Computed values

Within DFT-r2SCAN, Mo4IrRhCu2 in P4/mmm is found to have a unit cell volume of 113.0 Å³ and a number of formula units Z of 1.
ZrSnO4 in I4_1md was studied in MACE-MPA-0 (machine-learned potential), where its cell volume (Z = 4) equals 313.4 Å³.
Within r²SCAN+rVV10, RhPt2 in Immm is found to have a unit-cell volume of 87.64 Å³ and a number of formula units Z of 2.
Within DFT-r2SCAN, LuZrPd2 in P4/mmm is found to have a unit cell volume (Z = 1) of 77.72 Å³.